First-principles data

## Sr3In2Si4 [C2/m]
DFT (r2SCAN) results
In-site V_zz: 10.4 ×10²¹ V/m²
In-site field-gradient asymmetry parameter: 0.68
magnitude of the In quadrupole coupling constant: 195 MHz
highest In NQR frequency: 31.2 MHz

## Y2PdIn [P4/mmm, #123]
DFT (r2SCAN) results
In-site V_zz: 0.79 ×10²¹ V/m²
In-site field-gradient asymmetry parameter: 0.00
magnitude of the In quadrupole coupling constant: 14.7 MHz
highest In NQR frequency: 2.45 MHz

## YGa3 [P63/mmc]
DFT (r2SCAN) results
Ga-site V_zz: -0.76 ×10²¹ V/m²
Ga-site field-gradient asymmetry parameter: 0.75
magnitude of the Ga quadrupole coupling constant: 3.15 MHz
highest Ga NQR frequency: 1.72 MHz

## Rb2PaBr4Cl2 [C2/m]
r2SCAN+rVV10 results
Rb-site V_zz: -1.61 ×10²¹ V/m²
Rb-site field-gradient asymmetry parameter: 0.06
magnitude of the Rb quadrupole coupling constant: 5.18 MHz
highest Rb NQR frequency: 2.59 MHz
Br-site V_zz: 6.37 ×10²¹ V/m²
Br-site field-gradient asymmetry parameter: 0.63

## NaTlCaF6 [P42nm, #102]
DFT (r2SCAN) results
Ca-site V_zz: 2.28 ×10²¹ V/m²
Ca-site field-gradient asymmetry parameter: 0.36
magnitude of the Ca quadrupole coupling constant: 2.25 MHz
highest Ca NQR frequency: 0.475 MHz

## PdP2 [Pa-3, #205]
DFT (r2SCAN) results
P-site V_zz: 2.10 ×10²¹ V/m²
P-site field-gradient asymmetry parameter: 0.00

## C12H12F4O8Zn [P-1, #2]
r2SCAN+rVV10 results
Zn-site V_zz: -2.52 ×10²¹ V/m²
Zn-site field-gradient asymmetry parameter: 0.31
magnitude of the Zn quadrupole coupling constant: 7.44 MHz
highest Zn NQR frequency: 2.19 MHz

## ScPdGa [Pnma, #62]
DFT (r2SCAN) results
Sc-site V_zz: -0.82 ×10²¹ V/m²
Sc-site field-gradient asymmetry parameter: 0.43
magnitude of the Sc quadrupole coupling constant: 4.39 MHz
highest Sc NQR frequency: 0.922 MHz
Ga-site V_zz: 11.2 ×10²¹ V/m²
Ga-site field-gradient asymmetry parameter: 0.06

## VMnPd3 [C2/c]
DFT (r2SCAN) results
V-site V_zz: 0.81 ×10²¹ V/m²
V-site field-gradient asymmetry parameter: 0.78
magnitude of the V quadrupole coupling constant: 1.02 MHz
highest V NQR frequency: 0.205 MHz
Mn-site V_zz: 0.95 ×10²¹ V/m²
Mn-site field-gradient asymmetry parameter: 0.98

## C14H12CdN6O2S2 [P21/c, #14]
r2SCAN+rVV10 results
Cd-site V_zz: -7.68 ×10²¹ V/m²
Cd-site field-gradient asymmetry parameter: 0.79
O-site V_zz: -14.7 ×10²¹ V/m²
O-site field-gradient asymmetry parameter: 0.35
magnitude of the O quadrupole coupling constant: 9.09 MHz
highest O NQR frequency: 2.66 MHz

## CaAgAu2Ga2 [P-3m1, #164]
DFT (r2SCAN) results
Ca-site V_zz: -0.51 ×10²¹ V/m²
Ca-site field-gradient asymmetry parameter: 0.00
magnitude of the Ca quadrupole coupling constant: 0.505 MHz
highest Ca NQR frequency: 0.108 MHz
Ag-site V_zz: 2.81 ×10²¹ V/m²
Ag-site field-gradient asymmetry parameter: 0.00

## CuAu3Zn [C2/c, #15]
DFT (r2SCAN) results
Cu-site V_zz: -0.89 ×10²¹ V/m²
Cu-site field-gradient asymmetry parameter: 0.16
magnitude of the Cu quadrupole coupling constant: 4.76 MHz
highest Cu NQR frequency: 2.39 MHz
Zn-site V_zz: 1.37 ×10²¹ V/m²
Zn-site field-gradient asymmetry parameter: 0.63

## ScZr2TiCo2 [Ibam, #72]
DFT (r2SCAN) results
Co-site V_zz: 6.59 ×10²¹ V/m²
Co-site field-gradient asymmetry parameter: 0.22
magnitude of the Co quadrupole coupling constant: 66.9 MHz
highest Co NQR frequency: 14.3 MHz

## ZrNiAl2 [R-3m, #166]
DFT (r2SCAN) results
Al-site V_zz: -1.26 ×10²¹ V/m²
Al-site field-gradient asymmetry parameter: 0.17
magnitude of the Al quadrupole coupling constant: 4.46 MHz
highest Al NQR frequency: 1.33 MHz

## Co3CuN [Pm-3m, #221]
DFT (r2SCAN) results
Co-site V_zz: -3.69 ×10²¹ V/m²
Co-site field-gradient asymmetry parameter: 0.00
magnitude of the Co quadrupole coupling constant: 37.5 MHz
highest Co NQR frequency: 8.03 MHz
Cu-site V_zz: 0.00 ×10²¹ V/m²
N-site V_zz: 0.00 ×10²¹ V/m²

## YRh2Zn10 [Fmmm]
DFT (r2SCAN) results
Y-site V_zz: -6.47 ×10²¹ V/m²
Y-site field-gradient asymmetry parameter: 0.01
Rh-site V_zz: -8.43 ×10²¹ V/m²
Rh-site field-gradient asymmetry parameter: 0.21